First-principles data

DFT-r2SCAN run on ZnCoMnO₃ (Cc) finished: formation energy per atom = -1.53 eV/atom